First-principles data

* (010) orthorhombic LaFe2Al8 surface in Pbam, No. 55, Al-terminated, with LaAl beneath: r²SCAN outward shift δz of outer Al atoms with respect to mid-slab -0.03 Å
* BaIr2Si9 in C2/c, (001) surface, ending in Si over 2 Si: r²SCAN outward shift δz of outer Si atoms with respect to mid-slab -0.30 Å
* (101) orthorhombic LiEuSb surface in Pnma, No. 62, Li-terminated, with Sb beneath: r2SCAN+rVV10 outward shift δz of outer Li atoms with respect to mid-slab -0.10 Å
* (20-1) monoclinic Ni3ZnB2 surface in C2/m, No. 12, B-terminated, with Ni beneath: r²SCAN outward shift δz of outer B atoms with respect to mid-slab -0.17 Å